Calculated properties

Task: estimate the SevenNet-0 (machine-learned potential) result for VPt2Al in Fm-3m.
Answer: minimum optical phonon frequency ω$_{min}$ at the Γ point (imaginary modes negative) 24.58 1/cm

Q: What does r2SCAN + SOC give for conduction electrons in HfSnO$_4$ in I4$_1$md?
A: The maximum power factor divided by relaxation time at 300 K is 2.5 ×10¹⁰ W/(m K² s), the maximum power factor divided by relaxation time at 600 K is 6.8 ×10¹⁰ W/(m K² s) and the maximum power factor divided by relaxation time at 900 K is 12 ×10¹⁰ W/(m K² s).

Task: estimate the DFT (r2SCAN) result for Sc$_2$NiRu$_3$ in R$\bar{3}$m.
Answer: modulus of elasticity in shear 65.9 GPa, Young's modulus E 177 GPa, Poisson coefficient 0.35, ρ$_{calc}$ 8.09 g/cc, bulk modulus (K) 191 GPa and universal anisotropy index A^U 0.61

Task: estimate the r2SCAN+rVV10 result for SrSnS2 in P21/c.
Answer: phonon contribution to the Helmholtz free energy (T = 50 K) 28 meV per atom, phonon contribution to the Helmholtz free energy (T = 100 K) 24 meV per atom, phonon contribution to the Helmholtz free energy (T = 200 K) 2 meV per atom, phonon contribution to the Helmholtz free energy (T = 298 K) -30 meV per atom, phonon contribution to the Helmholtz free energy (T = 600 K) -173 meV per atom and phonon contribution to the Helmholtz free energy (T = 1000 K) -421 meV per atom